Computed values

W$_{7}$Ge (Pm$\bar{3}$) / DFT-PBEsol / unit-cell volume (8 atoms) 125.0 Å³ / volume per atom 15.62 Å³
ZnCrF6 (R-3) / hybrid DFT (HSE06) / unit-cell volume (hexagonal axes) 308.7 Å³ / number of formula units Z 3
SbO2 (Pna21) / hybrid DFT (HSE06) / cell volume V (24 atoms) 313.0 Å³ / volume per atom 13.04 Å³
delta′-Ti$_{2}$N / DFT-PBEsol / cell volume 148.1 Å³ / number of atoms in the cell 12